formula  symmetry  system  method  remark  result
Ti3Cu4  I4/mmm  -  DFT-r2SCAN  -  max. phonon frequency 322 cm^-1
Li2TaO3  Fddd  -  AM05  -  computed largest eigenvalue gap in the neighborhood of the Fermi level 2.425 eV; computed energy of the lowest unoccupied state relative to the highest occupied state 0.389 eV
Ca2PtAu  Amm2  -  DFT-r2SCAN  -  width of the hyperbolic region 0.00 eV; ⟨ε2^inter⟩ (800–2500 nm) 9.0
C  Fd-3m  Sn on C's site next to Sn on C's site  DFT-HSE06  Sn_C–Sn_C(+2) may not be converged  magnetic moment (q = +2) 0 μB
Y6Pd2In  Immm  -  DFT-r2SCAN  -  spectral reflectance R(λ) at 450 nm 48 %; spectral reflectance R(λ) at 550 nm 54 %; spectral reflectance R(λ) at 633 nm 56 %; spectral reflectance R(λ) at 650 nm 56 %
C9H11N3O2S  Cc  -  r²SCAN+rVV10  -  nearest-neighbour C–S distance 1.70 Å
BaCu2GeS4  P3121  germanium on the copper site (Ge_Cu), under the most favorable growth conditions for the defect  r²SCAN with HSE06 band edges  -  energy of defect formation with the Fermi level at the gap centre 1.59 eV
Pd2B on SiGe(110)  -  -  r²SCAN with HSE06 band edges  this method failed its lab check  n-type SBH 0.73 eV; p-type SBH 0.30 eV
Cs2PtSe2  Immm  -  r²SCAN+rVV10  -  energy separation between the two highest valence bands 0.83 eV
ScBN2  R3m  -  G0W0+BSE  -  Eb (lowest direct exciton) 0.427 eV; optical gap (lowest bright exciton) 3.631 eV; refractive index n at 589 nm with electron-hole interaction 2.768
RbFeSe2  C2/c  absolute temperature 300 K  r²SCAN+rVV10  -  ω at 50% κph accumulation 42 cm^-1; ω at 90% κph accumulation 212 cm^-1
Ge/In0.4375Ga0.5625P on Ge(110)  -  -  HSE06+SOC  -  valence band offset of the first layer with respect to the second layer 1.002 eV; computed band gap of the first layer 0.716 eV; computed band gap of the second layer 1.942 eV
TaNi2Te2  Pnma  -  r²SCAN+rVV10  -  elastic stiffness C11 173 GPa; elastic stiffness C12 73.6 GPa; elastic stiffness C13 19.9 GPa; elastic stiffness C22 161 GPa; elastic stiffness C23 23.5 GPa; elastic stiffness C33 44.2 GPa
CsMgSb  P4/nmm  -  DFT (LDA)  -  ΔHf -0.66 eV atom⁻¹
ZnIn2SnSb4  I-42m  -  rSCAN  doubtful: it includes the strain energy of another functional's geometry  ΔHf -0.17 eV atom⁻¹
SnF3  Fm-3m  electrons  r²SCAN+SOC  -  (PF/τ)_max (300 K) 12 ×10¹⁰ W/(m K² s); (PF/τ)_max (600 K) 33 ×10¹⁰ W/(m K² s); (PF/τ)_max (900 K) 55 ×10¹⁰ W/(m K² s)
Ca2ZnO3  Cmc21  substitutional iron impurity at the zinc site (Fe_Zn)  r²SCAN with HSE06 band edges  further charges may be stable  (2+/1+) defect level below the bottom of the conduction band 3.46 eV; (1+/0) defect level above the top of the valence band 3.08 eV; (1+/0) defect level below the bottom of the conduction band 0.98 eV
Ca2CeThAs4  P2/m  -  r²SCAN+rVV10  -  elastic stiffness C11 109 GPa; elastic stiffness C12 34.1 GPa; elastic stiffness C13 45.7 GPa; elastic stiffness C22 127 GPa; elastic stiffness C23 46.3 GPa; elastic stiffness C33 112 GPa
LaAgTeS  R-3m  -  r²SCAN+SOC  -  intrinsic carrier concentration at 900 K 4.1e+15 cm^-3
FrNa2AsS4  I-42m  +1.5% biaxial strain parallel to (100)  DFT-PBEsol  -  computed bandgap 1.99 eV
Rb3Ac3NpSe8  R-3m  -  r²SCAN+rVV10  -  electron effective mass m* 5.40 m₀
CaGa2P2  P63/mmc  -  DFT-r2SCAN  -  electron effective mass m* 0.35 m₀
Y2CuAu  Fm-3m  -  DFT-PBEsol  -  length of lattice vector a 6.990 Å; mass density 8.524 g/cm^3; average nearest-neighbor distance ⟨dNN⟩ 3.027 Å
CoRuGa  P63/mmc  -  OFR2  -  maximum on-site magnetic moment 1.02 μB; net magnetization 0.62 T; abs((N_↑ − N_↓)/(N_↑ + N_↓)) at EF 42 %; lowest energy among non-FM spin configurations, referenced to FM 21 meV per magnetic atom
CaNbF7  P21/m  hole carriers  r²SCAN+SOC  -  (PF/τ)_max (300 K) 8.8 ×10¹⁰ W/(m K² s); (PF/τ)_max (600 K) 15 ×10¹⁰ W/(m K² s); (PF/τ)_max (900 K) 16 ×10¹⁰ W/(m K² s)
P-3m1 Mg3Sb2(0001) on F-43m InSb(111)B, fit 2  -  -  r²SCAN+rVV10  -  work of separation W_sep 0.994 J m⁻²; shortest interfacial contact distance 2.75 Å; interfacial dipole energy -0.563 eV
Ti2W2CN  I-4m2  -  DFT-PBEsol  -  single-crystal elastic constant C33 267.7 GPa; single-crystal elastic constant C44 98.76 GPa; Poisson's ratio νH in the Hill approximation 0.316; polycrystalline longitudinal elastic wave velocity vl 5.756 km s⁻¹; polycrystalline transverse sound velocity 2.988 km s⁻¹; Debye temperature from elastic wave velocities 431.9 K
Rh2Co4Pt  R3m  -  DFT-PBEsol  -  ΔHf 0.08 eV atom⁻¹
NbGa2  Pnma  -  DFT-r2SCAN  -  resistivity–mean free path product along the worst axis 31.0 ×10⁻¹⁶ Ω m²
bismuth disulfide  P21  negative charge carriers (e⁻)  r²SCAN+SOC  The undoped crystal's own electrons and holes change the coefficient by 10 μV/K or more up to 10¹⁹ per cm³ at 900 K, and the second set's often at heavier doping and lower temperature too. Those values hang on the gap, and on giving electrons and holes the same relaxation time. r2SCAN usually makes a gap too narrow. HSE06 gives these bands a gap of 0.96 eV  thermoelectric power (TEP) at room temperature with doping of 1e+18 per cubic centimetre -387 μV/K; thermoelectric power (TEP) at room temperature with doping of 1e+19 per cubic centimetre -201 μV/K; thermoelectric power (TEP) at room temperature with doping of 1e+20 per cubic centimetre -74 μV/K; thermoelectric power (TEP) at room temperature with doping of 1e+21 per cubic centimetre -37 μV/K
Eu2YTaO6  P21/c  -  DFT-r2SCAN  -  electron mass parallel to the b-axis 0.90 m₀; electron effective mass at 8° from [10−1] 1.2 m₀; electron effective mass at 27° from [101] 1.5 m₀
Zn2Be11S12  C2/c  -  DFT-r2SCAN  -  G 59 GPa; Young's modulus of elasticity 144 GPa